Zn2CoV2O8 (space group Cmce) / r2SCAN+U / energy of formation -2.03 eV/atom